DFT results

DFT (r2SCAN) predicts that Sc4Ru5Sn (P4/mmm) has a λ_dip (reflectance) of 650 nm and a reflectivity at the dip of 33 %.
DFT (r2SCAN) gives a pair made of a niobium-on-hafnium substitution and the hafnium vacancy (NbHf–VHf) in monoclinic hafnia (P21/c, monoclinic) (remark: the host may rearrange around Nb_Hf–v_Hf(0); Nb_Hf–v_Hf can rearrange into a lower defect) a metastable E(0/-1) - E_VBM of 1.17 eV.
r2SCAN+rVV10 with HSE06 band edges predicts that a lanthanum-on-calcium substitution (LaCa) in BaCa5Te6 (C2/m, monoclinic) (at (x, y, z) = (0, 0.33, 0), Wyckoff 4g) (remark: further charges may be stable) has an E_CBM - E(+1/0) of 0.04 eV.
r2SCAN+U+rVV10 predicts that CdMn3Cl8 (R-3m, rhombohedral) has a formation energy relative to the convex hull of 3 meV atom⁻¹ and a mass density of 3.32 g/cc.
DFT (r2SCAN) predicts that Ga3SiCN3 (Pm, monoclinic) (300 K) has a κ_lat of 130 W m⁻¹ K⁻¹, a lattice contribution to thermal conductivity in the isotopically pure limit of 140 W m⁻¹ K⁻¹, a κL at 100 nm grain size of 30 W m⁻¹ K⁻¹, a thermal diffusivity α (lattice only) of 54 mm²/s, a volumetric heat capacity at constant volume of 2.47 MJ/(m³ K) and a heat-capacity-weighted anharmonic phonon linewidth as a percentage of frequency of 0.29.
r2SCAN+rVV10 predicts that yttrium tritelluride (YTe3) (Cmcm, orthorhombic) has an imaginary dielectric function ε2 (interband only) at 0.5 eV of 27, an imaginary dielectric function ε2 (interband only) at 0.75 eV of 32, an imaginary dielectric function ε2 (interband only) at 1 eV of 13, an imaginary dielectric function ε2 (interband only) at 1.25 eV of 6.4, an imaginary dielectric function ε2 (interband only) at 1.5 eV of 3.9 and an imaginary dielectric function ε2 (interband only) at 2 eV of 2.2.
r2SCAN+rVV10 predicts that the (0001) facet of gallium(III) sulfide (Ga2S3) (R-3m, rhombohedral) (S termination above Ga, from the bulk band edges) has a surface EA of 6.23 eV.
r2SCAN+U gives Ba4U3O10 (C2) a VB effective density of states at 300 K of 5.2e+19 cm⁻³ and an energy offset ΔE to the next same-spin valence band of 0.01 eV.
r2SCAN+rVV10 gives a film of monoclinic Nb6C5 (021) on orthorhombic Cu3Sn (100) a work of separation W_sep of 2.78 J/m^2, a minimum distance across the interface d_min of 1.98 angstrom and a ΔΦ (film relative to the substrate) of -1.21 eV.
r2SCAN+rVV10 gives Tl2ZrS3 (P21/m, monoclinic) a phonon free energy at 50 K of 26 meV atom⁻¹, a phonon free energy at 100 K of 19 meV atom⁻¹, a phonon free energy at 200 K of -7 meV atom⁻¹, a phonon free energy at 298 K of -45 meV atom⁻¹, a phonon free energy at 600 K of -202 meV atom⁻¹ and a phonon free energy at 1000 K of -469 meV atom⁻¹.
BEEF-vdW gives the (11-20) facet of Ti2NbAl3 (P-3m1, trigonal) (6.8 Å slab) a calculated band gap of 0.00 eV.
DFT (r2SCAN) gives Na substituting for Co in B2 CoGa (Pm-3m) (1 in 16) (remark: doubtful: the cells may be in different spin or electronic states, so their differences needn't come from the stated change) a N(E) within ~0.4 eV of EF of 0.485 states/eV per atom.
hybrid DFT (HSE06) gives BaPtSnGe2 (I4mm, tetragonal) a calculated band gap of 0.00 eV.
r2SCAN+U+rVV10 predicts that FeReF7 (P21, monoclinic) has an average volume per atom of 13.3 Å³ per atom.
r2SCAN+U gives PbNp(PO4)2 (R-3) a size of the spin moment per neptunium atom with spin-orbit interaction included of 2.52 μB and a net spin moment μS from a spin-orbit calculation of 2.88 μB per formula unit.
DFT (r2SCAN) predicts that LaGe3N5 (P212121, orthorhombic) has a hole effective mass along b of 0.97 mₑ, a mh* along a of 2.7 mₑ and a hole effective mass along c of 6.3 mₑ.
r2SCAN with HSE06 band edges predicts that a hydrogen interstitial (H_i) in MgZnS2 (P-4m2, tetragonal) (Δμ at the growth limit of lowest defect ΔHf) has an E_form (EF at midgap) of 1.79 eV.
a dielectric-dependent hybrid + spin-orbit coupling predicts that a Ba0.5Pb0.5HfO3/Sr0.5Pb0.5Zr0.75Sn0.25O3 heterostructure on a (001) LaScO3 substrate has an Ev(first layer) - Ev(second layer) of -0.368 eV, a calculated energy gap of the first layer of 3.998 eV and a calculated energy gap of the second layer of 4.206 eV.
DFT (r2SCAN) gives Mo6PtGe (Pm-3, cubic) a shear modulus G of 120 GPa, a modulus of elasticity in tension of 313 GPa, a Poisson ratio of 0.31, a mass density of 11.5 g/cc, a bulk modulus (K) of 269 GPa and a universal anisotropic index of 0.60.
DFT (r2SCAN) gives D019 WIr3 (P63/mmc, hexagonal) (remark: doubtful) a N(E) within ~0.2 eV of EF of 0.498 states/eV per atom.
GW (G₀W₀@r2SCAN) gives Na2PdClBr3 (Amm2, orthorhombic) a calculated smallest valence-to-conduction band gap at the same k-point of 3.070 eV.
r2SCAN+rVV10 predicts that Rb2HfBr4Cl2 (C2/m, monoclinic) has a formation energy from the elements of -2.03 eV atom⁻¹.
r2SCAN with HSE06 band edges gives the oxygen vacancy (VO) in Bi2S6O21 (P-1, triclinic) (2i site at (0.23, 0.7, 0.03), under the growth conditions most favorable for the defect) (remark: further charges may be stable) a defect formation energy ΔHD,q (q = +1, EF = EV) of -1.01 eV, a defect formation energy ΔHD,q (q = 0, EF = EV) of 0.22 eV, a defect formation energy ΔHD,q (q = -1, EF = EV) of 4.12 eV and a defect formation energy ΔHD,q (q = -2, EF = EV) of 9.17 eV.
r2SCAN+rVV10 predicts that RbIrTe2 (R-3m, rhombohedral) has a formation energy relative to the convex hull of 57 meV atom⁻¹, a cohesive energy Ec of 3.97 eV atom⁻¹, a mass density of 7.66 g/cc and a formation enthalpy with spin-orbit coupling of -0.591 eV atom⁻¹.